First-principles data

According to r²SCAN, ScHfTaO$_{6}$ (scandium hafnium tantalum oxide) [P4$_{2}$nm] has a vibrational entropy at 50 K of 10.8 J/(mol K), a vibrational entropy at 100 K of 40.5 J/(mol K), a vibrational entropy at 200 K of 108.9 J/(mol K), a vibrational entropy at 298 K of 170.1 J/(mol K), a vibrational entropy at 600 K of 304.2 J/(mol K) and a vibrational entropy at 1000 K of 413.1 J/(mol K).
At the r²SCAN level, FeAsTe [P2$_{1}$/c] shows a vibrational entropy at 50 K of 4.8 J/(mol K), a vibrational entropy at 100 K of 22.5 J/(mol K), a vibrational entropy at 200 K of 58.5 J/(mol K), a vibrational entropy at 298 K of 84.6 J/(mol K), a vibrational entropy at 600 K of 134.4 J/(mol K) and a vibrational entropy at 1000 K of 172.2 J/(mol K).
According to r²SCAN, PrNi$_{2}$B$_{2}$C [I4/mmm] has a vibrational entropy at 50 K of 7.2 J/(mol K), a vibrational entropy at 100 K of 31.2 J/(mol K), a vibrational entropy at 200 K of 82.2 J/(mol K), a vibrational entropy at 298 K of 124.2 J/(mol K), a vibrational entropy at 600 K of 213.0 J/(mol K) and a vibrational entropy at 1000 K of 285.6 J/(mol K).
At the r²SCAN level, tetragonal Nb$_{4}$N$_{3}$ shows a vibrational entropy at 50 K of 7.7 J/(mol K), a vibrational entropy at 100 K of 38.5 J/(mol K), a vibrational entropy at 200 K of 100.8 J/(mol K), a vibrational entropy at 298 K of 150.5 J/(mol K), a vibrational entropy at 600 K of 257.6 J/(mol K) and a vibrational entropy at 1000 K of 343.7 J/(mol K).
According to r²SCAN, AgGa$_{5}$Se$_{4}$S$_{4}$ [P-42m] has a vibrational entropy at 50 K of 63 J/(mol K), a vibrational entropy at 100 K of 168 J/(mol K), a vibrational entropy at 200 K of 343 J/(mol K), a vibrational entropy at 298 K of 466 J/(mol K), a vibrational entropy at 600 K of 700 J/(mol K) and a vibrational entropy at 1000 K of 876 J/(mol K).
At the r²SCAN+rVV10 level, C$_{5}$H$_{7}$CdCl$_{2}$N$_{3}$O$_{3}$ [P-1] shows a vibrational entropy at 50 K of 40 J/(mol K), a vibrational entropy at 100 K of 105 J/(mol K), a vibrational entropy at 200 K of 216 J/(mol K), a vibrational entropy at 298 K of 307 J/(mol K), a vibrational entropy at 600 K of 519 J/(mol K) and a vibrational entropy at 1000 K of 722 J/(mol K).
At the r²SCAN+rVV10 level, MgCdSe$_{2}$ (magnesium cadmium selenide) [P3m1] shows a vibrational entropy at 50 K of 26.4 J/(mol K), a vibrational entropy at 100 K of 61.2 J/(mol K), a vibrational entropy at 200 K of 115.2 J/(mol K), a vibrational entropy at 298 K of 151.6 J/(mol K), a vibrational entropy at 600 K of 219.2 J/(mol K) and a vibrational entropy at 1000 K of 269.6 J/(mol K).
At the r²SCAN level, TbBi$_{2}$O$_{4}$I [P4/mmm] shows a vibrational entropy at 50 K of 32.8 J/(mol K), a vibrational entropy at 100 K of 85.6 J/(mol K), a vibrational entropy at 200 K of 172.0 J/(mol K), a vibrational entropy at 298 K of 236.8 J/(mol K), a vibrational entropy at 600 K of 364.8 J/(mol K) and a vibrational entropy at 1000 K of 464.8 J/(mol K).
According to r²SCAN, CuScS2 [Pnma] has a vibrational entropy at 50 K of 10.8 J/(mol K), a vibrational entropy at 100 K of 36.4 J/(mol K), a vibrational entropy at 200 K of 84.0 J/(mol K), a vibrational entropy at 298 K of 118.4 J/(mol K), a vibrational entropy at 600 K of 184.8 J/(mol K) and a vibrational entropy at 1000 K of 235.2 J/(mol K).
At the r²SCAN+U level, Ni(NO$_{3}$)$_{3}$ [Ima2] shows a vibrational entropy at 50 K of 31 J/(mol K), a vibrational entropy at 100 K of 87 J/(mol K), a vibrational entropy at 200 K of 181 J/(mol K), a vibrational entropy at 298 K of 252 J/(mol K), a vibrational entropy at 600 K of 416 J/(mol K) and a vibrational entropy at 1000 K of 562 J/(mol K).
According to r²SCAN, Zn$_{2}$Ga$_{2}$O$_{5}$ (zinc gallium oxide) [R3m] has a vibrational entropy at 50 K of 9.9 J/(mol K), a vibrational entropy at 100 K of 42.3 J/(mol K), a vibrational entropy at 200 K of 113.4 J/(mol K), a vibrational entropy at 298 K of 175.5 J/(mol K), a vibrational entropy at 600 K of 311.4 J/(mol K) and a vibrational entropy at 1000 K of 420.3 J/(mol K).
According to r²SCAN, matlockite-type calcium hydride chloride (CaHCl) has a vibrational entropy at 50 K of 4.5 J/(mol K), a vibrational entropy at 100 K of 19.5 J/(mol K), a vibrational entropy at 200 K of 46.5 J/(mol K), a vibrational entropy at 298 K of 66.0 J/(mol K), a vibrational entropy at 600 K of 107.7 J/(mol K) and a vibrational entropy at 1000 K of 142.8 J/(mol K).